Ga$_{2}$Hf$_{5}$N$_{6}$ (space group R$\bar{3}$m, No. 166)
functional: r²SCAN
total magnetic moment per formula unit: 0.00 μB